Simulation summary

Within r2SCAN meta-GGA, PdPtAl2 (P21, no. 4) is found to have a Pd-4d N(E_F) per eV per Pd atom of 0.11, a Pt-5d N(E_F) per eV per Pt atom of 0.15 and an Al-3p N(E_F) per eV per Al atom of 0.19.
Within r2SCAN meta-GGA, Li6AuSn (R-3m, no. 166) is found to have an Au-5d N(E_F) per eV per Au atom of 0.032, a Sn-5s N(E_F) per eV per Sn atom of 0.028 and a Sn-5p N(E_F) per eV per Sn atom of 0.66.
Within r2SCAN meta-GGA, La2Pt5Ga4 (Fmmm) is found to have a La-5d N(E_F) per eV per La atom of 0.67, a La-4f N(E_F) per eV per La atom of 0.10, a Pt-5d N(E_F) per eV per Pt atom of 0.21, a Ga-4s N(E_F) per eV per Ga atom of 0.041 and a Ga-4p N(E_F) per eV per Ga atom of 0.36.
La2Cu4GaGe3 (P-4m2, no. 115) was studied in r2SCAN meta-GGA, where its Ge-4p N(E_F) per eV per Ge atom equals 0.38.
Ti2PtAgAl2 (P-6m2, no. 187) was studied in r2SCAN meta-GGA, where its Ti-3d N(E_F) per eV per Ti atom equals 0.85, its Pt-5d N(E_F) per eV per Pt atom equals 0.20, its Ag-4d N(E_F) per eV per Ag atom equals 0.074 and its Al-3p N(E_F) per eV per Al atom equals 0.23.
Within r2SCAN meta-GGA, La2Ni3AgGe4 (P-4m2, no. 115) is found to have a La-5d N(E_F) per eV per La atom of 0.57, a La-4f N(E_F) per eV per La atom of 0.087, a Ni-3d N(E_F) per eV per Ni atom of 0.62, an Ag-4d N(E_F) per eV per Ag atom of 0.094, a Ge-4s N(E_F) per eV per Ge atom of 0.044 and a Ge-4p N(E_F) per eV per Ge atom of 0.35.
Ni6GeAs (P4/mmm, no. 123) was studied in r2SCAN meta-GGA, where its Ni-3d N(E_F) per eV per Ni atom equals 0.52, its Ge-4s N(E_F) per eV per Ge atom equals 0.020, its Ge-4p N(E_F) per eV per Ge atom equals 0.20, its As-4s N(E_F) per eV per As atom equals 0.021 and its As-4p N(E_F) per eV per As atom equals 0.41.
CaNi2Ge (Pmmn, no. 59) was studied in r2SCAN meta-GGA, where its Ca-3d N(E_F) per eV per Ca atom equals 0.16, its Ni-3d N(E_F) per eV per Ni atom equals 0.46, its Ge-4s N(E_F) per eV per Ge atom equals 0.024 and its Ge-4p N(E_F) per eV per Ge atom equals 0.36.
Within r2SCAN meta-GGA, Hf2Sn (Cmmm, no. 65) is found to have a Hf-5d N(E_F) per eV per Hf atom of 0.71, a Sn-5s N(E_F) per eV per Sn atom of 0.011 and a Sn-5p N(E_F) per eV per Sn atom of 0.13.
Within r2SCAN meta-GGA, Ca2Au4Al3 (Cmce, no. 64) is found to have a Ca-3d N(E_F) per eV per Ca atom of 0.37, an Au-5d N(E_F) per eV per Au atom of 0.073 and an Al-3p N(E_F) per eV per Al atom of 0.45.
Sc2MgPt2 (P4/mbm, no. 127) was studied in r2SCAN meta-GGA, where its Sc-3d N(E_F) per eV per Sc atom equals 1.09 and its Pt-5d N(E_F) per eV per Pt atom equals 0.17.
Within r2SCAN meta-GGA, Zr2Ni9Ga (P4/mmm) is found to have a Zr-4d N(E_F) per eV per Zr atom of 0.12, a Ni-3d N(E_F) per eV per Ni atom of 0.45, a Ga-4s N(E_F) per eV per Ga atom of 0.017 and a Ga-4p N(E_F) per eV per Ga atom of 0.070.
Sc5Co2Al4 (Pbam, no. 55) was studied in r2SCAN meta-GGA, where its Sc-3d N(E_F) per eV per Sc atom equals 0.49, its Co-3d N(E_F) per eV per Co atom equals 0.40 and its Al-3p N(E_F) per eV per Al atom equals 0.31.
Within r2SCAN meta-GGA, α-Ti6Sn5 is found to have a Ti-3d N(E_F) per eV per Ti atom of 1.01, a Sn-5s N(E_F) per eV per Sn atom of 0.014 and a Sn-5p N(E_F) per eV per Sn atom of 0.18.
Within r2SCAN meta-GGA, Zr9V4S (Cmcm, no. 63) is found to have a Zr-4d N(E_F) per eV per Zr atom of 0.91, a V-3d N(E_F) per eV per V atom of 1.02 and a S-3p N(E_F) per eV per S atom of 0.11.
Within r2SCAN meta-GGA, Au12Zn6Ge (R-3, no. 148) is found to have an Au-5d N(E_F) per eV per Au atom of 0.072, a Zn-3d N(E_F) per eV per Zn atom of 0.005, a Ge-4s N(E_F) per eV per Ge atom of 0.080 and a Ge-4p N(E_F) per eV per Ge atom of 0.50.
Within r2SCAN meta-GGA, LuCuAl (P-62m, no. 189) is found to have a Lu-5d N(E_F) per eV per Lu atom of 0.79, a Lu-4f N(E_F) per eV per Lu atom of 0.004, a Cu-3d N(E_F) per eV per Cu atom of 0.090 and an Al-3p N(E_F) per eV per Al atom of 0.47.
ScRh3As2 (C2/m) was studied in r2SCAN meta-GGA, where its Sc-3d N(E_F) per eV per Sc atom equals 0.35, its Rh-4d N(E_F) per eV per Rh atom equals 0.36, its As-4s N(E_F) per eV per As atom equals 0.019 and its As-4p N(E_F) per eV per As atom equals 0.16.
Within r2SCAN meta-GGA, Ce5ON4 (Immm) is found to have a Ce-5d N(E_F) per eV per Ce atom of 0.26, a Ce-4f N(E_F) per eV per Ce atom of 1.00, an O-2p N(E_F) per eV per O atom of 0.016 and a N-2p N(E_F) per eV per N atom of 0.028.
Within r2SCAN meta-GGA, Mg2Ag7ZnSb2 (Cmmm, no. 65) is found to have an Ag-4d N(E_F) per eV per Ag atom of 0.045, a Zn-3d N(E_F) per eV per Zn atom of 0.007, a Sb-5s N(E_F) per eV per Sb atom of 0.028 and a Sb-5p N(E_F) per eV per Sb atom of 0.75.
YBi3 (Pmm2) was studied in r2SCAN+rVV10, where its Y-4d N(E_F) per eV per Y atom equals 0.025, its Bi-6s N(E_F) per eV per Bi atom equals 0.009 and its Bi-6p N(E_F) per eV per Bi atom equals 0.085.
Zr5AlSb3 (P63/mcm, no. 193) was studied in r2SCAN meta-GGA, where its Zr-4d N(E_F) per eV per Zr atom equals 0.68, its Al-3p N(E_F) per eV per Al atom equals 0.15, its Sb-5s N(E_F) per eV per Sb atom equals 0.011 and its Sb-5p N(E_F) per eV per Sb atom equals 0.096.
Mo2C (P-31m) was studied in r2SCAN meta-GGA, where its Mo-4d N(E_F) per eV per Mo atom equals 0.86 and its C-2p N(E_F) per eV per C atom equals 0.13.
Within r2SCAN meta-GGA, CrPd2Ag (P4/mmm, no. 123) is found to have a Cr-3d N(E_F) per eV per Cr atom of 1.00, a Pd-4d N(E_F) per eV per Pd atom of 0.43 and an Ag-4d N(E_F) per eV per Ag atom of 0.064.